Simulation summary

formula, space group, functional, result
W5MoAl2, P-4m2, r²SCAN, volume of the unit cell 122.6 Å³; number of atoms in the cell 8
ZnPt5Hf, "P4/mmm, tetragonal", r²SCAN, unit cell volume 113.5 Å³; number of atoms in the cell 7
Nb10Mo, C2/m, PET-OMat-S (machine-learned potential), cell volume 396.6 Å³; number of atoms in the cell 22
ordered Zr0.5Ti0.5N, "R-3m, rhombohedral", PET-OMat-S (machine-learned potential), "conventional cell volume (hexagonal axes, 12 atoms) 130.8 Å³"
DyBiO3, R3c, r²SCAN, volume of the conventional unit cell (hexagonal axes) 474.9 Å³; number of atoms in the cell 30; volume per atom 15.83 Å³
Ta2MoNbS8, "Pmmm, orthorhombic", SevenNet-l3i5 (machine-learned potential), unit-cell volume 240.3 Å³; number of formula units Z 1
Mg3Nb2Se8, C2/m, SevenNet-l3i5 (machine-learned potential), unit cell volume 681.4 Å³; number of atoms in the cell 26
Ni2Ir3Co3Si4, "I-42m, tetragonal", HSEsol, unit cell volume 305.1 Å³; number of formula units Z 2
Hf5Au, C2/m, GGA-PBEsol, volume of the conventional unit cell (Z = 2) 246.6 Å³
HgCd2Te3, "Imm2, orthorhombic", r²SCAN, unit cell volume (Z = 2) 424.0 Å³
Ti2ScAs3Se6, "P-31m, trigonal", r²SCAN, conventional cell volume 570.2 Å³; number of atoms in the cell 24
Ga4N3As, "P3m1, trigonal", BEEF-vdW, unit cell volume 115.9 Å³; number of atoms in the cell 8; volume per atom 14.49 Å³
CuAu3Al2, Imma, r²SCAN, unit cell volume (24 atoms) 370.6 Å³
Al2BaGe, "Pnma, orthorhombic", r²SCAN, unit cell volume (Z = 4) 397.6 Å³; volume per atom 24.85 Å³
ThCaNa2F8, "I-4m2, tetragonal", r²SCAN, cell volume (24 atoms) 333.8 Å³
AlNaK2As2, "Ibam, orthorhombic", r2SCAN+rVV10, cell volume V (Z = 4) 638.4 Å³
MnCa2BaCl8, "P2/m, monoclinic", r2SCAN+U+rVV10, unit cell volume 336.7 Å³; number of atoms in the cell 12
AuCu3-type ScIn3, Pm-3m, PET-OMat-S (machine-learned potential), unit cell volume (4 atoms) 94.07 Å³
CoRb2Cl5, "P4/mmm, tetragonal", r2SCAN+U+rVV10, volume of the unit cell (Z = 1) 228.2 Å³
Al, Fm-3m, GGA-PBEsol, cell volume V (4 atoms) 64.75 Å³
Ti2HfO6, "P-31m, trigonal", GGA-PBEsol, volume of the unit cell 97.79 Å³; number of atoms in the cell 9; volume per atom 10.87 Å³
FeSbO4 (iron antimonate), "Cmmm, orthorhombic", r2SCAN+rVV10, volume of the unit cell (12 atoms) 132.5 Å³
PbRh2Lu, "Fm-3m, cubic", GGA-PBEsol, unit cell volume 284.0 Å³; number of formula units Z 4
Mo3C2, "R-3m, rhombohedral", r²SCAN, cell volume (hexagonal axes) 174.9 Å³; number of atoms in the cell 15
Y3S2F5, "R-3m, rhombohedral", r²SCAN, "conventional cell volume (hexagonal axes, Z = 3) 527.1 Å³"
Sr4CdHgAs4, Cm, PET-MAD-S 1.6 (machine-learned potential), unit cell volume 577.8 Å³; number of formula units Z 2
W2Ir3Co3, P-6m2, PET-OMat-S (machine-learned potential), unit cell volume 107.1 Å³; number of formula units Z 1
AlGaIn2As4, "P3m1, trigonal", TM, unit cell volume 201.6 Å³; number of formula units Z 1
La2InGaO6, P21/c, HSE, cell volume (20 atoms) 258.4 Å³; volume per atom 12.92 Å³
C14 Laves phase TiFe2, P63/mmc, MACE-MPA-0 (machine-learned potential), unit cell volume (Z = 4) 154.9 Å³
Ge4Si5C3, "P3m1, trigonal", GFN1-xTB (tight binding), unit-cell volume (Z = 1) 207.5 Å³; volume per atom 17.29 Å³
Ga5NPAs3, Cm, HSE, volume of the conventional unit cell (20 atoms) 392.4 Å³